Crystal & Space group & Method & Distance to the convex hull [meV atom⁻¹] & Atomization energy per atom [eV atom⁻¹] & D(E$_F$) [per eV per atom] & Unrenormalised electronic heat capacity coefficient [mJ/(mol K²)] & ρ [g/cm^3] & Energy of formation including the spin-orbit interaction [eV atom⁻¹] \\
\hline
rubidium cadmium antimonide (RbCdSb) & No. 129 & r2SCAN+rVV10 & 0.0 & 2.16 & 0.07 & 0.48 & 5.27 & -0.510 \\